Computed values

MgGeTeO6 (P312) by r2SCAN+rVV10 => volume of the conventional unit cell (9 atoms) 96.21 Å³
B8P5Sb3 (Pm) by DFT-PBEsol => volume of the conventional unit cell (Z = 1) 218.9 Å³